[r2SCAN] La2MgPtO6 (space group R-3): electron effective mass for density of states calculations = 3.7 m0, effective conduction band density of states (300 K) = 1.8e+20 cm^-3, spacing of the two lowest CBs = 0.54 eV, mh = 2.3 m0, mdh* = 4.7 m0, Nv at room temperature = 2.6e+20 cm^-3
[r2SCAN+rVV10] trigonal HgAsP (space group P3m1): stiffness matrix element C11 = 102 GPa, stiffness matrix element C12 = 19.8 GPa, stiffness matrix element C13 = 11.8 GPa, stiffness matrix element C33 = 29.7 GPa, stiffness matrix element C44 = 3.0 GPa, stiffness matrix element C14 = -4.1 GPa
[r2SCAN] SrZnGaAl2 (space group Imm2): shortest Ga–Al distance = 2.58 Å, shortest Zn–Al distance = 2.63 Å, shortest Sr–Ga distance = 3.30 Å
[PBEsol] orthorhombic ordered Ba₂Si₀.₅Ge₀.₅O₄ (space group Pmn2₁), at 8 GPa: lowest ω_opt(Γ) (< 0 if imaginary) = 62.14 cm⁻¹
[r2SCAN] alpha-quartz SiO₂, (Liᵢ + Zr_Si) complex (remark: the host may rearrange around Zr_Si–Li_i(-1); the host may rearrange around Li_i(-1)): pair binding energy for Zr_Si⁰ + Liᵢ⁻¹ -> (Zr_Si–Liᵢ)⁻¹ (energy cost of separating the pair) = 1.24 eV
[r2SCAN+rVV10] tetragonal Sn(100)/trigonal Sb₂Te(0001) stack: ideal work of separation (W_sep) = 0.503 J m⁻², minimum interfacial distance = 3.12 Å, work function difference (film minus the substrate) = -0.130 eV
[r2SCAN] triclinic SnLi₄P₆O₁₈ (space group P1): distance to the convex hull = 34 meV per atom, cohesive energy (E_coh) = 5.12 eV/atom, ρ = 3.03 g/cc, SOC-corrected formation energy = -2.323 eV/atom
[r2SCAN with HSE06 band edges] CaH2P2O7 (space group C2/c), Cl on O's site, site 8f at 0.19 0.17 0.17: (+1/-1) level relative to the valence band maximum = 4.32 eV, (+1/-1) level's depth below the conduction band minimum = 3.38 eV
[r2SCAN] monoclinic Sb₃O₄F (space group P2/c): electron mass 14° off the c-axis = 0.80 m0, me* along b = 0.94 m0, effective electron mass at 14° to the a* axis = 1.6 m0
[r2SCAN+rVV10 with HSE06 band edges] monolayer arsenene stacked on monolayer HgI₂: conduction band offset Ec(top layer) − Ec(bottom layer) = 0.281 eV
[HSE06] orthorhombic Mn₃Sr₄O₁₀ (space group Cmce), temperature: 300 (remark: without scattering by spins): maximum directional lattice thermal conductivity κ_lat at room temperature (BTE with HSE06 force constants) = 2.32 W m-1 K-1, HSE06-BTE average κ_lat at room temperature with no isotope scattering = 1.82 W m-1 K-1, κL along a at room temperature (HSE06, BTE) = 2.32 W m-1 K-1, κph,b (300 K, HSE06 BTE) = 1.18 W m-1 K-1, c-axis κl at room temperature obtained by solving the BTE at the HSE06 level = 1.96 W m-1 K-1
[r2SCAN] Sr16Ru15O48 (space group P-1): density of electronic states at εF = 0.18 per eV per atom
[PBEsol] tetragonal TiCu₄Te₄ (space group I4̄2m), Bi_Te, substituted fraction x = 1/16: substitutional energy = 1.55 eV
[r2SCAN on a learned potential's paths] monoclinic MoZnO₄ (space group P2/c), oxygen vacancy (Vac_O) diffusion, ion charge: -2, path: the easiest that leads in all three directions: energy barrier for 3D migration = 2.14 eV
[r2SCAN] Ba4LuRe2O12 (space group R-3m): r.m.s. amplitude of thermal vibration of Ba along the c-axis at T = 298 K = 0.091 Å, u_rms,⊥c(Ba, 298 K) = 0.087 Å, r.m.s. amplitude of thermal vibration of Lu along the c-axis at T = 298 K = 0.061 Å, u_rms,⊥c(Lu, 298 K) = 0.060 Å, r.m.s. amplitude of thermal vibration of Re along the c-axis at T = 298 K = 0.059 Å, u_rms,⊥c(Re, 298 K) = 0.058 Å
[r2SCAN] Ca2Pd2Ge (space group Fdd2), (111) surface, ending in half a plane of CaPd over Ca: averaged surface energy E_surf = 1.00 J m⁻², mean tensile surface stress averaged over in-plane directions = 1.1 N/m
[r2SCAN+rVV10] rhombohedral Ga₃SrTl₃I₈ (space group R3̄m): number of electrons in occupied 6s states per Tl atom = 2.0, mean energy of the filled thallium 6s states measured from the valence band edge = -4.72 eV, number of electrons in occupied 6p states per Tl atom = 1.0, number of electrons in occupied 4s states per Ga atom = 2.0, mean energy of the filled gallium 4s states measured from the valence band edge = -3.72 eV, number of electrons in occupied 4p states per Ga atom = 1.1
[r2SCAN+U] CrO(PO4) (space group P-1): E_f = -2.08 eV/atom
[r2SCAN] orthorhombic Cu₂NiMg₃ (space group Cmmm): stiffness matrix element C11 = 160 GPa, stiffness matrix element C12 = 17.6 GPa, stiffness matrix element C13 = 73.4 GPa, stiffness matrix element C22 = 157 GPa, stiffness matrix element C23 = 74.3 GPa, stiffness matrix element C33 = 101 GPa
[r2SCAN+rVV10] β-PbF₂(110)/monoclinic ScTaO₄(110) stack: ideal work of separation (W_sep) = 1.03 J m⁻², minimum interfacial distance = 2.07 Å, interface dipole (ID) = -1.07 eV
[r2SCAN] orthorhombic FeMnSc₂Ge₂ (space group Ibam): number of electrons in occupied 3d states per Sc atom = 1.9, occupied Sc 3d band center relative to the Fermi level = -1.92 eV, number of electrons in occupied 3d states per Mn atom = 5.7, occupied Mn 3d band center relative to the Fermi level = -2.75 eV, number of electrons in occupied 3d states per Fe atom = 6.7, occupied Fe 3d band center relative to the Fermi level = -2.62 eV
[r2SCAN] monoclinic SnCa₂O₂S₂ (space group C2/m), temp. 300 K: cutoff frequency for 50% of the phonon heat transport in 100 nm grains = 82 cm⁻¹, cutoff frequency for 90% of the phonon heat transport in 100 nm grains = 259 cm⁻¹
[r2SCAN] orthorhombic InMn₂Zr₂ (space group Cmmm): Zr 4d projected DOS at the Fermi level (states/eV per Zr atom) = 1.08, Mn 3d projected DOS at the Fermi level (states/eV per Mn atom) = 0.55, In 5s projected DOS at the Fermi level (states/eV per In atom) = 0.062, In 5p projected DOS at the Fermi level (states/eV per In atom) = 0.33
[r2SCAN] tetragonal RuCoScSi₂ (space group I4̄m2): ε″ (interband, 0.5 eV) = 25, ε″ (interband, 0.75 eV) = 35, ε″ (interband, 1 eV) = 15, ε″ (interband, 1.25 eV) = 16, ε″ (interband, 1.5 eV) = 20, ε″ (interband, 2 eV) = 16